| compound | space group | method | hole mass (harmonic mean over directions) [m_e] |
|---|---|---|---|
| MgCd6Te7 | No. 160 | vdW-DF2 | 0.162 |